First-principles data

[DFT-HSE06] Ti2ON2 (C2/c): net moment per formula unit = 0.00 μB
[r2SCAN+rVV10] triclinic Cs5Co2Fe2O9 (P1) (remark: the magnetic order is undecided): total spin moment per formula unit = 1.00 μB
[r2SCAN+rVV10] SnGe (F-43m): magnetic moment = 0.00 μB per formula unit
[DFT-r2SCAN] Na2TiN2 (C2/c): magnetic moment = 0.00 μB per formula unit
[r2SCAN+rVV10] Rb2Sc2SnSe5 (P21/m): net moment per formula unit = 0.00 μB
[DFT-r2SCAN] rhombohedral HfTaCoNiSi2 (R3m): total magnetic moment = 0.00 μB per formula unit
[DFT-r2SCAN] hexagonal W3Ge2 (P63/mmc): net moment per formula unit = 0.00 μB
[DFT-r2SCAN] Ni3Nb7O20 (P-1) (remark: the magnetic order is undecided): total spin moment per formula unit = 2.00 μB
[DFT-r2SCAN] hexagonal ThAl3 (P63/mmc): magnetic moment = 0.00 μB/formula unit
[r2SCAN+rVV10] PrSeBr (P21/c) (remark: 4f moments left out): net moment = 0.00 μB/formula unit
[DFT-r2SCAN] orthorhombic BaGaThTiN3 (Cmcm): net moment per formula unit = 0.00 μB
[r2SCAN+rVV10] rhombohedral SnGe4O(AsO4)6 (R-3): M_tot per f.u. = 0.00 μ_B